Simulation summary

- TaRh$_{3}$Al$_{2}$ [P4/mmm]: r2SCAN bulk modulus 232 GPa
- Nd$_{3}$Cu$_{4}$Sn$_{4}$ [Immm]: r2SCAN interband ε2 (0.5 eV) 29, interband ε2 (0.75 eV) 22, interband ε2 (1 eV) 19, interband ε2 (1.25 eV) 26, interband ε2 (1.5 eV) 22, interband ε2 (2 eV) 18
- amorphous SiO$_{2}$-ZrO$_{2}$-P$_{2}$O$_{5}$ (molar ratio 73.8:23.6:2.6): r²SCAN+rVV10 (remark: a learned potential made the glass; this method failed its lab check; its conductivities tend to be low) Allen-Feldman thermal conductivity (600 K) 0.903 W/(m K)
- Hf$_{5}$CrSb$_{2}$ [I4/mcm]: r2SCAN states at Fermi level with spin-orbit coupling 0.62 per eV per atom
- Ni$_{3}$In [Pm$\bar{3}$m], [110]–[001] shear strain: +3.6%: PBEsol+DMFT largest lasting moment of a d shell in the paramagnet 0.200 μB, largest instantaneous moment of a d shell 1.000 μB, mass enhancement of the quasiparticles 1.891
- InTa(PO$_{4}$)$_{2}$(SO$_{4}$) [Cc], tantalum antisite on the indium site, optimal growth conditions for forming the defect: r²SCAN with HSE06 band edges (remark: further charges may be stable) formation energy with Fermi level at valence band top (charge +2) -5.44 eV
- PbWS$_{2}$Se$_{2}$ [C2/m]: HSE06 density of states within about 0.2 eV of the Fermi level 0.299 states/eV per atom
- V$_{2}$AlC(0001) [P6$_{3}$/mmc] with a Ta$_{2}$N(0001) [P$\bar{3}$1m] overlayer: r²SCAN+rVV10 work of separation 5.80 J/m², shortest distance across 2.55 Å, contact potential 0.11 eV